## Cu1 Rh5 Ti4 (space group No. 123)
r²SCAN results
nearest neighbours (Ti–Rh): 2.55 Å
nearest neighbours (Rh–Cu): 2.64 Å

## BaLaNiRuO6 (space group I-4)
r2SCAN+U results
nearest neighbours (Ru–O): 1.96 Å
nearest neighbours (Ni–O): 2.06 Å
nearest neighbours (La–O): 2.49 Å
nearest neighbours (Ba–O): 2.70 Å

## Au1 Na3 O2 (space group No. 72)
r²SCAN results
nearest neighbours (Au–O): 2.06 Å
nearest neighbours (Na–O): 2.37 Å

## Ge1 Hf2 Ni6 (space group No. 164)
r²SCAN results
nearest neighbours (Ni–Ge): 2.33 Å
nearest neighbours (Hf–Ni): 2.67 Å

## P2 Sc1 Y1 (space group No. 123)
r²SCAN results
nearest neighbours (Sc–P): 2.76 Å
nearest neighbours (Y–P): 2.76 Å

## Ba3 F12 Sc2 (space group No. 127)
r²SCAN results
nearest neighbours (Sc–F): 2.05 Å
nearest neighbours (Ba–F): 2.65 Å

## YNiPt (space group Imma)
r²SCAN results
nearest neighbours (Ni–Ni): 2.55 Å
nearest neighbours (Ni–Pt): 2.61 Å
nearest neighbours (Y–Ni): 2.98 Å

## Ba1 Ni1 Pd1 Sb2 (space group No. 119)
r²SCAN results
nearest neighbours (Ni–Sb): 2.62 Å
nearest neighbours (Pd–Sb): 2.62 Å
nearest neighbours (Ba–Ni): 3.62 Å

## Y3Cu2CmO8 (space group No. 99)
r2SCAN+U results
nearest neighbours (Cu–O): 1.93 Å
nearest neighbours (Y–O): 2.24 Å
nearest neighbours (Cm–O): 2.30 Å

## Cu1 Sn3 Sr1 (space group No. 63)
r²SCAN results
nearest neighbours (Cu–Sn): 2.55 Å
nearest neighbours (Sr–Sn): 3.47 Å

## Mn1 Pd1 S2 (space group No. 166)
r²SCAN results
nearest neighbours (Pd–S): 2.27 Å
nearest neighbours (Mn–S): 2.36 Å

## F8 Mg1 Mn3 (space group No. 221)
r2SCAN+U results
nearest neighbours (Mg–F): 2.17 Å
nearest neighbours (Mn–F): 2.23 Å

## Br6 In5 Tl1 (space group No. 12)
r2SCAN+rVV10 results
nearest neighbours (In–Br): 3.27 Å
nearest neighbours (Tl–Br): 3.29 Å

## C14H14Cl2N4O4 (space group P21/c)
r2SCAN+rVV10 results
nearest neighbours (C–Cl): 1.73 Å

## Ag8 S6 V1 (space group No. 31)
r²SCAN results
nearest neighbours (V–S): 2.23 Å
nearest neighbours (Ag–S): 2.43 Å

## Cl8 Cu1 Hg2 K1 (space group No. 2)
r2SCAN+rVV10 results
nearest neighbours (Cu–Cl): 2.18 Å
nearest neighbours (Hg–Cl): 2.32 Å
nearest neighbours (K–Cl): 3.02 Å

## double perovskite Sr2CuOsO6
r²SCAN results
nearest neighbours (Os–O): 1.91 Å
nearest neighbours (Cu–O): 1.96 Å
nearest neighbours (Sr–O): 2.60 Å

## Rh6 Sc5 Y1 (space group No. 65)
r²SCAN results
nearest neighbours (Sc–Rh): 2.76 Å
nearest neighbours (Y–Rh): 2.85 Å

## Be1 P1 Zr2 (space group No. 11)
r²SCAN results
nearest neighbours (Be–P): 2.21 Å
nearest neighbours (Zr–Be): 2.67 Å

## Co1 La6 Mg2 N1 (space group No. 87)
r²SCAN results
nearest neighbours (La–N): 2.54 Å
nearest neighbours (La–Co): 2.64 Å
nearest neighbours (La–Mg): 3.52 Å

## In1 Pd4 Si1 (space group No. 62)
r²SCAN results
nearest neighbours (Pd–Si): 2.40 Å
nearest neighbours (Pd–In): 2.64 Å

## Mn6O7F5 (space group P1)
r2SCAN+U results
nearest neighbours (Mn–O): 1.83 Å
nearest neighbours (Mn–F): 1.93 Å

## C13H17NO2Se (space group No. 2)
r2SCAN+rVV10 results
nearest neighbours (H–N): 1.02 Å
nearest neighbours (C–H): 1.08 Å
nearest neighbours (C–O): 1.22 Å
nearest neighbours (C–N): 1.33 Å
nearest neighbours (C–C): 1.39 Å
nearest neighbours (C–Se): 1.83 Å

## C16H14N3O4Re (space group No. 4)
r2SCAN+rVV10 results
nearest neighbours (H–C): 1.08 Å
nearest neighbours (C–O): 1.16 Å
nearest neighbours (N–C): 1.29 Å
nearest neighbours (N–O): 1.38 Å
nearest neighbours (Re–C): 1.90 Å

## Eu1 Ge2 Rh1 Ru1 (space group No. 119)
r²SCAN results
nearest neighbours (Rh–Ge): 2.43 Å
nearest neighbours (Ru–Ge): 2.43 Å
nearest neighbours (Eu–Ge): 3.29 Å

## SrZrNi2As2 (space group P63/mmc)
r²SCAN results
nearest neighbours (Ni–As): 2.32 Å
nearest neighbours (Zr–Ni): 2.80 Å
nearest neighbours (Sr–As): 3.20 Å

## La2Pd4Ga3 (space group Cmce)
r²SCAN results
nearest neighbours (Pd–Ga): 2.59 Å
nearest neighbours (La–Pd): 2.96 Å

## Li2PaBr6 (space group P-31m)
r2SCAN+rVV10 results
nearest neighbours (Li–Br): 2.75 Å
nearest neighbours (Pa–Br): 2.80 Å

## K2CuP2O7 (space group P-421m)
r²SCAN results
nearest neighbours (P–O): 1.49 Å
nearest neighbours (Cu–O): 1.93 Å
nearest neighbours (K–O): 2.67 Å

## Cl5 Cs2 Cu1 Mg1 (space group No. 36)
r2SCAN+rVV10 results
nearest neighbours (Cu–Cl): 2.22 Å
nearest neighbours (Mg–Cl): 2.40 Å
nearest neighbours (Cs–Cl): 3.34 Å

## L12 CrNi3 (space group Pm-3m)
r²SCAN results
nearest neighbours (Cr–Ni): 2.49 Å

## CoMnN2 (space group I-42d)
r²SCAN results
nearest neighbours (Mn–N): 1.85 Å
nearest neighbours (Co–N): 1.92 Å